InPdSn (space group No. 156); MACE-MPA-0 (machine-learned potential); volume of the conventional unit cell: 66.87 Å³; number of atoms in the cell: 3; volume per atom: 22.29 Å³
Al$_2$Rh$_3$Zn$_2$ (space group No. 139); r²SCAN; unit-cell volume: 185.9 Å³; number of formula units Z: 2
Ca$_4$NSbTe (space group No. 63); LDA; unit cell volume: 688.6 Å³; number of formula units Z: 4; volume per atom: 24.59 Å³
AlN$_3$Sc$_2$ (space group No. 139); GAM; cell volume V (Z = 2): 129.3 Å³; volume per atom: 10.78 Å³